* Au3PdLa (P2_1/m): r2SCAN (ρλ)_max (worst transport axis) 27.3 ×10⁻¹⁶ Ω m²
* B2PAs (Pmc2_1), -1.2% biaxial strain parallel to (001): GFN1-xTB (tight binding) strain-induced change in total energy 4.845 meV per atom, average in-plane normal stress (+ tensile, − compressive) -5.299 GPa
* Rb2P3 (Fmmm): r2SCAN+rVV10 mass density 2.81 g cm⁻³, energy relative to competing phases -46 meV per atom, cohesion energy 3.03 eV per atom
* Ta2RhTe6 (C2/m): r2SCAN+rVV10 E_exfol 30.4 meV/Å², E_exfoliation 124 meV per atom, exfoliation energy for a more favorable stacking order 30.7 meV/Å², monolayer density of states at the Fermi level 0.60 per eV per atom, single-layer work function Φ 5.07 eV
* ordered HfTa0.5Nb0.5C2 (I4/mmm), neutral Hf vacancy defect (Vac_Hf), cell size N_atoms = 32: HSE06 DOS near EF (about ±0.4 eV) 0.202 states/eV per atom
* BaGeSi (Pmmm): r2SCAN density of states at the Fermi level 0.35 per eV per atom
* Zn3Ru6VNb2 (Immm): r2SCAN-L (remark: doubtful: it includes the strain energy of another functional's geometry) mixing enthalpy with respect to Fm-3m NbRu2Zn and Fm-3m VRu2Zn 2.258 meV per atom
* Mn3Ge2 (R-3m): r2SCAN+DMFT at 600 K with a fixed double counting, paramagnetic, from the conductivity under 0.5 eV effective plasma frequency ωp from the DMFT optical spectral weight below 0.5 eV 3.28 eV
* CdRb2CsH5 (I4/mcm), Cd-on-Rb antisite (Cd_Rb): HSE06 charge-state transition level (+/-) referenced to the VBM 2.38 eV, charge-state transition level (+/-) under the CBM 1.41 eV
* Cu3Er2RbS5 (Cmcm): r2SCAN largest phonon frequency in the Brillouin zone 350 cm⁻¹, maximum ωLO(Γ) 350 cm⁻¹, average phonon frequency ⟨ω⟩ 167 cm⁻¹, Debye temperature from the mean lattice vibrational frequency 321 K, largest phonon DOS gap 36 cm⁻¹, zero-point energy 31.1 meV per atom
* Rh9Co2Cr (P4/mmm): r2SCAN smallest rhodium–rhodium separation d_min 2.64 Å, distance between the nearest cobalt and rhodium atoms 2.65 Å, distance between the nearest chromium and rhodium atoms 2.67 Å
* double perovskite MgBa2TeO6, at 300 kelvin: r2SCAN frequency below which phonons contribute 50% of κL in 100 nm grains 85 cm⁻¹, frequency below which phonons contribute 90% of κL in 100 nm grains 227 cm⁻¹